Calculated properties

formula  symmetry  theory  result
rhombohedral Al8CaSr3  R3m  r²SCAN  smallest aluminum–aluminum separation d_min 2.87 Å; nearest-neighbour Sr–Al distance 3.36 Å; nearest-neighbour Ca–Al distance 3.37 Å
Cs3Pr3NpS8  R-3m  r2SCAN+rVV10  nearest-neighbour Np–S distance 2.72 Å; nearest-neighbour Pr–S distance 2.86 Å; nearest-neighbour Cs–S distance 3.50 Å